When Cs13Nb2In6As10 (P-1) is calculated with r2SCAN+rVV10, the magnetization is 0.010 T.

When BaCu4TiO(PO4)4 (P4/nmm) is calculated with r2SCAN+U, the EFG tensor eigenvalue Vzz for Ba is -6.97 ×10²¹ V/m², the Ba quadrupolar asymmetry parameter ηQ is 0.00, the absolute value of the nuclear quadrupole coupling constant of barium is 39.8 MHz, the highest nuclear quadrupole resonance frequency of barium is 19.9 MHz, the EFG tensor eigenvalue Vzz for Cu is -13.1 ×10²¹ V/m² and the Cu quadrupolar asymmetry parameter ηQ is 0.02.

When the La2MgCu2(1 1 0) surface (P4/mbm) (a half-occupied layer of Mg termination above La) is calculated with r2SCAN, the γ_surf is 0.99 J/m2.

When Sm2Mn2Fe15 (R-3m) is calculated with r2SCAN, the mass per unit volume is 7.68 g/cc, the E_hull (compound itself excluded from the hull) is 63 meV atom⁻¹ and the N(EF) is 0.80 per eV per atom.

When RbK3Te2 (P-4m2) is calculated with r2SCAN+rVV10, the EFG tensor eigenvalue Vzz for Rb is -0.43 ×10²¹ V/m², the Rb quadrupolar asymmetry parameter ηQ is 0.00, the absolute value of the nuclear quadrupole coupling constant of rubidium is 1.40 MHz, the highest nuclear quadrupole resonance frequency of rubidium is 0.699 MHz, the EFG tensor eigenvalue Vzz for Te is 2.42 ×10²¹ V/m² and the Te quadrupolar asymmetry parameter ηQ is 1.

We ran r2SCAN on Hf6CoGa2 (P-62m) and found that its site-projected magnetic moment of Co is 0.08 μB.

When Pb(SH)2 (Pm) is calculated with r2SCAN, the minimum H–S interatomic distance is 1.35 Å and the minimum Pb–S interatomic distance is 2.64 Å.

When Cu3(SeO3)2Br2 (C2/m) (at 300 K) is calculated with r2SCAN+rVV10, the size of cubic forces relative to harmonic forces in per cent for classical thermal motion is 16, the four-phonon percentage of the total scattering rate of heat-carrying phonons is 20 and the coherences' conductivity κC as a percentage of total lattice thermal conductivity is 14.

When BiZnO2F (P4mm) (at 300 K) is calculated with r2SCAN+rVV10, the a-axis lattice thermal conductivity of a single 100 nm grain is 4.2 W/(m K), the b-axis κph within one 100 nm crystallite is 4.2 W/(m K) and the κL along c in a single 100 nm grain is 1.2 W/(m K).

When F on O's site in K2Zn(H2P2O7)2·2H2O (P-1) (site 2i at 0.05 0.21 0.77) is calculated with HSE06, the charge-state transition level (+/−) referenced to the VBM is 4.43 eV and the charge-state transition level (+/−) under the CBM is 2.70 eV.

We ran r2SCAN on Ca2Zn5Sn (Cmcm) and found that its average Ca Bader charge is 1.38 e, its average Zn Bader charge is -0.33 e and its average Sn Bader charge is -1.09 e.

When MgTaAu2 (P4/mmm) is calculated with r2SCAN, the ρab (phonon-limited, 300 K) is 13.72 uOhm cm, the phonon-limited resistivity along the c axis at 300 K is 23.42 uOhm cm, the λep is 0.670 and the electron mean free path at 300 K is 6.524 nm.

We ran r2SCAN+rVV10 on SnBrI (Pnma) (+1.5% biaxial strain in the (001) plane, other dimensions held) and found that its directional harmonic mean hole mass ⟨1/mh*⟩⁻¹ is 0.624 m_e, its total energy per atom referenced to zero strain is 1.711 meV atom⁻¹ and its avg. in-plane stress (+ = tension) is 0.512 GPa.

We ran r2SCAN on Ni2Al3 (P63/mmc) (on the lattice of Ni2Si3) and found that its calculated band gap is 0.00 eV.

When PtCu3Au (C2/c) is calculated with r2SCAN, the average Pt Bader charge is -0.55 e, the average Cu Bader charge is 0.31 e and the average Au Bader charge is -0.37 e.

We ran LDA on C18F12 (C2/c) (remark: doubtful) and found that its electron effective mass is 7.09 m_e.

When a Sc–Cu defect pair (Sc_Hf–Cu_i) in monoclinic hafnia is calculated with r2SCAN, the charge-state transition level (2+/+) referenced to the VBM is 0.59 eV, the charge-state transition level (+/0) referenced to the VBM is 2.07 eV and the charge-state transition level (0/2−) referenced to the VBM is 4.19 eV.

We ran r2SCAN on LiSi2N3 (Cmc21) and found that its bulk modulus B0 is 169 GPa.

When interstitial Cu at the Ge/Si(110) interface (0.8×10¹⁴ per cm²) is calculated with r2SCAN (remark: another sort of site lies lower), the segregation energy relative to bulk silicon is 0.03 eV and the segregation energy relative to bulk germanium is -0.39 eV.

We ran r2SCAN on MgMn2Se2Te (Imm2) (on the lattice of MgZn2Se2Te) and found that its lowest ω_opt(Γ) (< 0 if imaginary) is 44.58 cm^-1.

We ran r2SCAN on La2Pt8Si (Amm2) and found that its calculated SOC-corrected band gap is 0.00 eV.

When Co2Pt (I41/amd) is calculated with r2SCAN, the E_form is -0.10 eV/atom.

When holes in Ba3B6O11F2 (P21) is calculated with HSE06+SOC (remark: The holes are so heavy that they may hop rather than move in bands, which the calculation assumes), the maximum S²σ/τ at 300 K is 2.7 ×10¹⁰ W/(m K² s), the maximum S²σ/τ at 600 K is 2.0 ×10¹⁰ W/(m K² s) and the maximum S²σ/τ at 900 K is 1.6 ×10¹⁰ W/(m K² s).

We ran PBEsol on La2MnIr4As3 (P-4m2) (remark: not the ground state) and found that its mean density of states in a window of roughly ±0.2 eV centred on EF is 0.537 states/eV per atom, its spin polarization near the Fermi level is 7.00 % and its largest local magnetic moment (spin contribution) is 2.148 μB.